Calculated properties

r2SCAN+rVV10 run on CaGeTe₂ (space group Fd-3m) finished: mass density = 5.18 g/cm^3, E_compound − E_competing phases = 101 meV/atom, energy of cohesion = 3.72 eV per atom
r²SCAN run on RbLiZrF6 (space group P4/nmm) finished: mass density = 3.44 g/cm^3, E_compound − E_competing phases = 32 meV/atom, energy of cohesion = 5.14 eV per atom